First-principles data

Within r²SCAN, CuGe12Si16P3 (P1) is found to have a calculated minimum direct band gap of 0.44 eV.

K2SI3Br3 (Fmm2) (+1.6% biaxial strain in the (001) plane) was studied in PET-OMat-S (machine-learned potential), where its atomic volume equals 37.2 Å³/atom.